DFT results

Calculations on InNdOSe2 (P4/nmm, No. 129) with HSE06 yield a density of states within about 0.2 eV of the Fermi energy of 0.647 states/eV per atom, a DOS spin polarization near EF of 100 % and a largest atomic spin magnetic moment of 2.916 μB.
Calculations on CuTiSc2 (P4/mmm, No. 123) with LDA yield a density of states within about 0.2 eV of the Fermi energy of 1.176 states/eV per atom and a mean Fermi velocity ⟨vF⟩ of 2.407 10⁵ m/s.